At the r2SCAN level, Rh2Lu Laves phase shows a Bader volume averaged over Lu sites of 14.1 Å3 and a Bader volume averaged over Rh sites of 18.4 Å3.
At the r2SCAN level, V2Pd6Au in C2/m shows a Bader volume averaged over V sites of 10.2 Å3, a Bader volume averaged over Pd sites of 15.9 Å3 and a Bader volume averaged over Au sites of 18.3 Å3.
According to r2SCAN+rVV10, AgRb5PoO2 in P4/mmm has a Bader volume averaged over Rb sites of 29.6 Å3, a Bader volume averaged over Ag sites of 36.5 Å3, a Bader volume averaged over Po sites of 65.4 Å3 and a Bader volume averaged over O sites of 17.9 Å3.
According to r2SCAN, ZnRh4Zr5 in P4/mmm has a Bader volume averaged over Zr sites of 14.1 Å3, a Bader volume averaged over Rh sites of 22.0 Å3 and a Bader volume averaged over Zn sites of 19.2 Å3.
At the r2SCAN level, InHf2C in R3m shows a Bader volume averaged over Hf sites of 14.5 Å3, a Bader volume averaged over In sites of 27.4 Å3 and a Bader volume averaged over C sites of 14.0 Å3.
According to r2SCAN+rVV10, C15H12BrNO in P21 has a Bader volume averaged over C sites of 10.4 Å3, a Bader volume averaged over H sites of 5.9 Å3, a Bader volume averaged over O sites of 16.6 Å3, a Bader volume averaged over N sites of 16.0 Å3 and a Bader volume averaged over Br sites of 38.5 Å3.
According to r2SCAN, Y6C2AsS3 in C2/m has a Bader volume averaged over Y sites of 14.7 Å3, a Bader volume averaged over C sites of 21.9 Å3, a Bader volume averaged over As sites of 29.7 Å3 and a Bader volume averaged over S sites of 27.6 Å3.
According to r2SCAN, Cs-I has a Bader volume averaged over Cs sites of 120.1 Å3.